Simulation summary

crystal  symmetry  method  remark  net magnetic moment per f.u. [Bohr magnetons]
PbNiNa<sub>2</sub>O<sub>4</sub>  P2/m  HSE06  other calculations of this phase find no net moment  2.0
Mn<sub>3</sub>CoO<sub>4</sub>  Pm  r²SCAN+U  the magnetic order is undecided  2.0
Ba3CoNb2O9  P-3m1  r2SCAN  the magnetic order is undecided  0.00
Ga<sub>3</sub>V  C2/m  r2SCAN  -  0.00
CaHfH4  R-3m  r2SCAN  -  0.00
VCrF<sub>8</sub>  C2/m  r²SCAN+U+rVV10  -  0.00
SrSb<sub>3</sub>O<sub>7</sub>  Pnma  r2SCAN  -  0.00
AuPd<sub>2</sub>Y<sub>7</sub>  Cmc2<sub>1</sub>  r2SCAN  -  2.93
HgPdSrBa  F-43m  r²SCAN+rVV10  -  0.00
Ga<sub>4</sub>Zn<sub>9</sub>Ti<sub>11</sub>  Cmmm  r2SCAN  -  0.71
Li7Ni2N3  P6/mmm  r2SCAN  -  0.00
AuMgRbS<sub>2</sub>  Cmme  r2SCAN  -  0.00
Pa<sub>3</sub>ScS<sub>4</sub>  Pm-3m  r2SCAN  the magnetic order is undecided  1.51
TaC  P63/mmc  r2SCAN  -  0.00
KU2S6  Immm  r2SCAN  doubtful: this method may have relaxed the cell to another structure than the given one; another spin order may be lower  5.00
IrAsSe  P2<sub>1</sub>3  r²SCAN+rVV10  -  0.00
Zn14AuInS16  I-42m  r²SCANh  -  0.00
Pt<sub>2</sub>Pd<sub>2</sub>HgS<sub>5</sub>  C2/c  r²SCAN+rVV10  -  0.00
CuNiCo  I4mm  r2SCAN  another spin order may be lower  2.45
Ni<sub>5</sub>Hf<sub>2</sub>N  Pmmm  r2SCAN  the magnetic order is undecided  0.06
V2GaS4  I41/amd  r2SCAN  -  0.00
BiAuK<sub>2</sub>  Cmcm  r2SCAN  -  0.00
Ni<sub>4</sub>Pt<sub>3</sub>PdFe<sub>6</sub>  P1  r2SCAN  another spin order may be lower  22.39
rock-salt YP  Fm-3m  r²SCAN+rVV10  -  0.00
Li<sub>2</sub>FeSiO<sub>4</sub> (lithium iron orthosilicate)  I2<sub>1</sub>2<sub>1</sub>2<sub>1</sub>  r²SCAN+U  -  0.00
Pb2Ru2O7  P2/c  r2SCAN  -  0.00
Ti<sub>3</sub>Ba<sub>6</sub>Te<sub>2</sub>O<sub>18</sub>  Imm2  r2SCAN  -  0.00
YNaCs<sub>2</sub>H<sub>6</sub>  Fm-3m  r2SCAN  -  0.00
Ta<sub>2</sub>YbLi<sub>2</sub>O<sub>7</sub>  I4/mmm  r2SCAN  -  0.10
Be<sub>6</sub>Ti  I4/mmm  r2SCAN  -  0.69
GeTaN<sub>3</sub>  R-3m  r2SCAN  -  0.00
Hg<sub>3</sub>S<sub>2</sub>F<sub>2</sub>  I2<sub>1</sub>3  HSE06+D3  -  0.00